crystal & symmetry & theory & result \\
\hline
rhombohedral Bi$_{2}$Se$_{3}$ & R-3m, no. 166 & PBE+D4 & unit-cell volume (hexagonal axes) 421.4 Å³; number of atoms in the cell 15 \\
Ga3Al2P3As2 & R3m & GGA-PBEsol & volume of the unit cell (hexagonal axes) 636.3 Å³; number of formula units Z 3 \\
HfSnSe$_{4}$ & P-3m1, no. 164 & PBE+D3(BJ) & cell volume (Z = 1) 150.0 Å³ \\
Nb2CN & Imm2 & PET-OMat-S (machine-learned potential) & unit cell volume 91.46 Å³; number of atoms in the cell 8; volume per atom 11.43 Å³ \\